Computed values

Q: What does r²SCAN with HSE06 band edges give for Cl substituting for S (Cl_{S}) in oldhamite (CaS) (in the growth that favours it most)?
A: The formation energy in the +1 charge state with the Fermi level at the valence band maximum is -3.13 eV and the formation energy in the 0 charge state with the Fermi level at the valence band maximum is 0.24 eV.

Q: What does r²SCAN+rVV10 with HSE06 band edges give for Mn on Ga's site in In7GaP8 [F-43m] (in the growth that favours it most)?
A: The formation energy in the -1 charge state with the Fermi level at the valence band maximum is 1.25 eV.

Q: What does r²SCAN with HSE06 band edges give for a Mg-on-Be antisite (Mg_{Be}) in BeMgSi2P4 [I-4, tetragonal] (in the growth that favours it most) (remark: Its formation energy is below zero at every Fermi level, so either the crystal takes up this defect in bulk, or a competing phase that would limit it isn't listed)?
A: The formation energy in the 0 charge state with the Fermi level at the valence band maximum is -0.12 eV.

Task: estimate the r²SCAN+rVV10 with HSE06 band edges result for Br substituting for Se (Br_{Se}) in rock-salt BaSe (in the growth that favours it most).
Answer: formation energy in the +1 charge state with the Fermi level at the valence band maximum -2.61 eV and formation energy in the 0 charge state with the Fermi level at the valence band maximum 0.16 eV

Q: What does r²SCAN with HSE06 band edges give for N substituting for S (N_{S}) in wurtzstannite CdCu2GeS4 (site 2a at 0 0.7 0.35, in the growth that favours it most) (remark: further charges may be stable)?
A: The formation energy in the 0 charge state with the Fermi level at the valence band maximum is 2.77 eV and the formation energy in the -1 charge state with the Fermi level at the valence band maximum is 3.26 eV.

Q: What does r²SCAN with HSE06 band edges give for Cr substituting for Cu (Cr_{Cu}) in CuY3GeSe7 [P63, hexagonal] (in the growth that favours it most) (remark: further charges may be stable)?
A: The formation energy in the +3 charge state with the Fermi level at the valence band maximum is -0.43 eV, the formation energy in the +2 charge state with the Fermi level at the valence band maximum is -0.86 eV and the formation energy in the +1 charge state with the Fermi level at the valence band maximum is 0.23 eV.

Q: What does r²SCAN with HSE06 band edges give for copper-site holmium in Cu₂GeS₂Se₂Zn [Pmn2₁] (in the growth that favours it most)?
A: The formation energy in the +2 charge state with the Fermi level at the valence band maximum is 1.31 eV.

Task: estimate the r²SCAN with HSE06 band edges result for Mg substituting for Ga (Mg_{Ga}) in calcium gallium selenide CaGa2Se4 [Fddd, orthorhombic] (site 32h at 0.08 0.3 0.25, in the growth that favours it most) (remark: further charges may be stable).
Answer: formation energy in the 0 charge state with the Fermi level at the valence band maximum 1.31 eV and formation energy in the -1 charge state with the Fermi level at the valence band maximum 1.78 eV

Q: What does r²SCAN with HSE06 band edges give for C substituting for As (C_{As}) in Ga4CdAs4Se [R3m, rhombohedral] (site 3a at 0 0 0.85, in the growth that favours it most)?
A: The formation energy in the 0 charge state with the Fermi level at the valence band maximum is 2.31 eV and the formation energy in the -1 charge state with the Fermi level at the valence band maximum is 2.35 eV.

Q: What does r²SCAN with HSE06 band edges give for a missing Ge atom (V_{Ge}) in GeS2 [I-42d, tetragonal] (in the growth that favours it most) (remark: further charges may be stable)?
A: The formation energy in the +2 charge state with the Fermi level at the valence band maximum is 0.19 eV, the formation energy in the +1 charge state with the Fermi level at the valence band maximum is 1.33 eV, the formation energy in the 0 charge state with the Fermi level at the valence band maximum is 1.90 eV, the formation energy in the -1 charge state with the Fermi level at the valence band maximum is 4.41 eV, the formation energy in the -2 charge state with the Fermi level at the valence band maximum is 6.64 eV and the formation energy in the -3 charge state with the Fermi level at the valence band maximum is 10.41 eV.

Task: estimate the r²SCAN with HSE06 band edges result for Co on Nd's site in NdB3O6 [C2/c] (in the growth that favours it most) (remark: further charges may be stable).
Answer: formation energy in the +1 charge state with the Fermi level at the valence band maximum 3.21 eV, formation energy in the 0 charge state with the Fermi level at the valence band maximum 3.15 eV, formation energy in the -1 charge state with the Fermi level at the valence band maximum 4.83 eV, formation energy in the -2 charge state with the Fermi level at the valence band maximum 10.27 eV, formation energy in the -3 charge state with the Fermi level at the valence band maximum 16.88 eV and formation energy in the -4 charge state with the Fermi level at the valence band maximum 22.56 eV

Q: What does r²SCAN+rVV10 with HSE06 band edges give for Ni on Sb's site in orthorhombic BiSbSe3 [Pnma] (in the growth that favours it most)?
A: The formation energy in the +1 charge state with the Fermi level at the valence band maximum is 1.21 eV, the formation energy in the 0 charge state with the Fermi level at the valence band maximum is 1.45 eV, the formation energy in the -1 charge state with the Fermi level at the valence band maximum is 1.76 eV, the formation energy in the -2 charge state with the Fermi level at the valence band maximum is 3.21 eV and the formation energy in the -3 charge state with the Fermi level at the valence band maximum is 4.46 eV.

Q: What does r²SCAN with HSE06 band edges give for O substituting for S (O_{S}) in 10H-ZnS (site 2b at 1/3 2/3 0.18, in the growth that favours it most)?
A: The formation energy in the 0 charge state with the Fermi level at the valence band maximum is 0.66 eV, the formation energy in the -1 charge state with the Fermi level at the valence band maximum is 4.33 eV and the formation energy in the -2 charge state with the Fermi level at the valence band maximum is 8.21 eV.

Q: What does r²SCAN with HSE06 band edges give for N substituting for S (N_{S}) in copper mercury aluminum sulfide CuHg2AlS4 [I-4, tetragonal] (in the growth that favours it most)?
A: The formation energy in the +2 charge state with the Fermi level at the valence band maximum is 3.25 eV and the formation energy in the -1 charge state with the Fermi level at the valence band maximum is 3.79 eV.

Task: estimate the r²SCAN with HSE06 band edges result for N substituting for S (N_{S}) in Ga2Cu2Se3S [C2, monoclinic] (in the growth that favours it most).
Answer: formation energy in the 0 charge state with the Fermi level at the valence band maximum 2.42 eV and formation energy in the -1 charge state with the Fermi level at the valence band maximum 2.46 eV

Task: estimate the r²SCAN+rVV10 with HSE06 band edges result for Se vacancy in Zr3Sn2Se8 [C2/m] (site 4i at 0.38 0 0.56, in the growth that favours it most) (remark: further charges may be stable).
Answer: formation energy in the +2 charge state with the Fermi level at the valence band maximum 0.26 eV, formation energy in the +1 charge state with the Fermi level at the valence band maximum 1.15 eV and formation energy in the 0 charge state with the Fermi level at the valence band maximum 2.04 eV